Calculated properties

trigonal SrIrTeO6 (P-31c) by r2SCAN => largest sphere-integrated spin magnetic moment 0.46 μB
monoclinic Zn3Se2S (Cc), S antisite on the Zn site, 4a (0.02, 0.42, 0.01) by HSE06 => ε(1−/2−) − Ev 1.84 eV, Ec − ε(1−/2−) 0.84 eV
film of Pnma YScO3 (100) on F-43m GaN (110) by r2SCAN+rVV10 with HSE06 band edges => valence band offset (YScO3 relative to GaN) -1.53 eV, conduction band offset (YScO3 relative to GaN) 1.77 eV
monoclinic ErTmO2Se (P2_1/m) by r2SCAN => Tm–O nearest-neighbor distance 2.16 angstrom, Er–O nearest-neighbor distance 2.19 angstrom, Er–Se nearest-neighbor distance 2.91 angstrom